{"compound": "rhombohedral WS2", "method": "MACE-MPA-0+D3(BJ) (machine-learned potential)", "unit-cell volume (hexagonal axes) [Å³]": 159.1, "number of formula units Z": 3}
{"compound": "Sc2ZnSe4 spinel", "method": "DFT (r2SCAN)", "unit-cell volume [Å³]": 1331, "number of atoms in the cell": 56}
{"compound": "L12 Ni3V", "method": "hybrid DFT (HSE06)", "unit-cell volume (4 atoms) [Å³]": 44.36, "volume per atom [Å³]": 11.09}
{"compound": "AlInSbBi", "space_group": "Pmm2", "method": "PET-MAD-S 1.6 (machine-learned potential)", "unit-cell volume (Z = 1) [Å³]": 134.3}
{"compound": "HBr3", "space_group": "P21/m, monoclinic", "method": "DFT (LDA)", "unit-cell volume (8 atoms) [Å³]": 192.1}
{"compound": "YScN2", "space_group": "C2/m", "method": "r2SCAN+SOC", "unit-cell volume [Å³]": 314.0, "number of formula units Z": 6, "volume per atom [Å³]": 13.08}
{"compound": "Ga2CoHf", "space_group": "Cmcm, orthorhombic", "method": "DFT-PBEsol", "unit-cell volume (Z = 4) [Å³]": 235.2, "volume per atom [Å³]": 14.70}
{"compound": "ZrBa2Li2Se3S2", "space_group": "C2/m, monoclinic", "method": "BEEF-vdW", "unit-cell volume (20 atoms) [Å³]": 516.1}